We ran r2SCAN+U on Ca2CoHfO6 (P2_1/c, no. 14) and found that its electron density of states mass is 2.6 m_e, its effective density of conduction states at 300 K is 1e+20 per cm³, its distance to the next conduction band of its spin is 0.00 eV, its hole mass is 8.6 m_e, its hole density of states mass is 12 m_e and its effective density of valence states at 300 K is 1e+21 per cm³.
When BaScIO6 (P312, no. 149) is calculated with DFT-r2SCAN, the electron density of states mass is 0.70 m_e, the effective density of conduction states at 300 K is 1.5e+19 per cm³, the distance to the next conduction band is 2.76 eV, the hole mass is 6.9 m_e, the hole density of states mass is 11 m_e and the effective density of valence states at 300 K is 9.2e+20 per cm³.
We ran r2SCAN+U on Zn2FeV3O11 (P-1, no. 2) and found that its electron density of states mass is 15 m_e, its effective density of conduction states at 300 K is 1.5e+21 per cm³, its distance to the next conduction band of its spin is 0.02 eV, its hole mass is 13 m_e, its hole density of states mass is 10 m_e and its effective density of valence states at 300 K is 8.1e+20 per cm³.
We ran DFT-r2SCAN on Dy3CoGaS7 (P6_3, no. 173) and found that its electron density of states mass is 4.2 m_e, its effective density of conduction states at 300 K is 2.2e+20 per cm³, its distance to the next conduction band of its spin is 0.49 eV, its hole mass is 4.9 m_e, its hole density of states mass is 4.4 m_e and its effective density of valence states at 300 K is 2.3e+20 per cm³.